With hybrid DFT (HSE06), we obtain for Nb2FeSi2 (Immm) a calculated electronic band gap of 0.00 eV.
Calculations on YCo2SiB (I4mm) with DFT (r2SCAN) yield an electric field gradient V_zz at Si of 2.22 ×10²¹ V/m², an EFG asymmetry parameter η at the Si site of 0.00, an electric field gradient V_zz at B of 0.96 ×10²¹ V/m², an EFG asymmetry parameter η at the B site of 0.00, an absolute value of eQV_zz/h at the boron nucleus of 0.938 MHz and a highest pure quadrupole resonance frequency of boron of 0.469 MHz.
Calculations on lanthanum incorporated on the calcium sublattice in fluorite calcium fluoride with hybrid DFT (HSE06) (remark: the host may rearrange around La_Ca(-2); some electrons of La_Ca(-2) may be the host's own; a lower state of La_Ca(-2) may be missing; shallow levels aren't counted) yield a minimum stable defect charge q of -2 e.
With PET-OMAD-S (machine-learned potential), we obtain for Au2SiBi2 (P21/m) a Voigt–Reuss–Hill shear modulus of 7.76 GPa, an E_Hill of 22.20 GPa, an ω_max(Γ) of the simulation cell of 333.5 cm-1, a Poisson's ratio (Hill) of 0.431, a v_L (polycrystal) of 2.355 km s⁻¹ and an aggregate shear-wave velocity V_S of 0.818 km s⁻¹.
Calculations on strontium incorporated on the silver sublattice in Ag2MgSiSe3S (Cm) with hybrid DFT (HSE06) yield a (+1/0) donor level above the valence band of 1.86 eV and a donor ionization energy (+1/0) of 0.04 eV.
Calculations on N on Se's site in AgCd2InSe4 (I-42m) with r²SCAN+rVV10 with HSE06 band edges (remark: further charges may be stable) yield a number of unpaired electrons (q = 0) of 1 and a number of unpaired electrons (q = -1) of 0.00.
With HSE06+D3(BJ), we obtain for a 2D form of TaWS3Te (Cm) (2 layers) a calculated electronic band gap of 0.00 eV.
Calculations on KLuO2 (R3m) with WC (remark: doubtful: it includes the strain energy of another functional's geometry) yield an E_form of -2.77 eV per atom.